DFT results

| crystal | space group | system | method | result |
|---|---|---|---|---|
| CeS2 | Fm-3m | - | r2SCAN, quasi-harmonic to first order, at constant pressure | C_P (r²SCAN, T = 300 K) 71.4 J/(mol K) |
| Li7Ba2Au | R3m | element: Ba | a learned potential, harmonic, on a structure that the potential relaxed and DFT didn't | MLIP ratio of the top to the bottom of the first phonon gap (1 if gapless) 1; zero-point energy from a machine-learned potential 33.5 meV/atom; S_vib (298 K, MLIP) 367 J/(mol K); centroid of the Ba partial VDOS from a machine-learned force field (MLFF) 53 cm-1; single-axis rms vibrational amplitude of barium at 298 K with a machine learning interatomic potential 0.207 Å |